Computed values

With r2SCAN+D4, we obtain for GaSeBr4Cl3 in R3m a unit cell volume (hexagonal axes, Z = 3) of 940.4 Å³.
With PET-OMAD-S (machine-learned potential), we obtain for CN2Ta3 in Imm2, no. 44 a unit cell volume of 275.4 Å³ and a number of formula units Z of 4.
With r2SCAN, we obtain for BeCaO4Zn2 in I-42m, no. 121 (remark: doubtful: it relaxed to a cell whose proportions differ from the given one's by over 8%) a unit cell volume (16 atoms) of 171.0 Å³.
Calculations on Al3Ir2Pt in P4/mmm, no. 123 with r2SCAN yield a unit cell volume of 82.85 Å³ and a number of atoms in the cell of 6.
With r2SCAN+rVV10, we obtain for BaSe2Y in R-3m, no. 166 a unit cell volume (hexagonal axes) of 343.8 Å³ and a number of atoms in the cell of 12.
With PET-OMat-S (machine-learned potential), we obtain for BrCa2Cl5Rb2 in Cmmm, no. 65 a unit cell volume of 658.9 Å³ and a number of atoms in the cell of 20.
Calculations on MgP4 in P2_1/c, no. 14 with PBEsol yield a unit cell volume (10 atoms) of 193.0 Å³.
With r2SCANh, we obtain for hcp Tc a unit cell volume of 28.08 Å³ and a number of atoms in the cell of 2.